DFT results

Formula & Symmetry & Theory & Unit cell volume [Å³] & Number of formula units Z \\
\hline
NbTi2W3N6 & P3m1, trigonal & PET-OMAD-S (machine-learned potential) & 119.0 & 1 \\